{"compound": "Pd2SnS3", "space_group": "#164", "method": "HSE06", "maximum magnitude of the atomic-sphere moment μ(Pd) [μ_B]": 0.87}
{"compound": "Cs2CrCl5·4H2O", "space_group": "#15", "method": "HSE06", "maximum magnitude of the atomic-sphere moment μ(Cr) [μ_B]": 2.49}